With r²SCAN with the gap of HSE06, with independent particles, we obtain for GeOS (I212121, No. 24) a film's extinction coefficient k at 193 nm of 1.04 and a film's refractive index n at 193 nm of 2.24.
As measured, CaAl2Si2O8 (P-1) has a formation enthalpy of -4227.9 kJ/mol (298 K). With DFT-r2SCAN, we obtain for CaAl2Si2O8 (P-3c1) a formation energy of -3.2 eV/atom.
Calculations on Mg3Au4Zn7 (C2/m) with DFT-r2SCAN yield a mean Bader basin volume (Mg) of 6.1 Å³, a mean Bader basin volume (Au) of 26.6 Å³ and a mean Bader basin volume (Zn) of 14.9 Å³.
With DFT-r2SCAN, we obtain for Sc3O (P6322, No. 182) a nearest neighbours (Sc–O) of 2.25 Å.